First-principles data

compound  symmetry  case  method  defect's acceptor level by HSE06, above the valence-band top [eV]  formation energy of interstitial H⁺ at the valence-band top, from H2 gas, by HSE06 [eV]
Cu2HgSiTe3Se  Cm  H at an interstitial site (H_i)  the study of a defect in HSE06 (with r²SCAN+rVV10's lattice and size correction)  0.50  1.27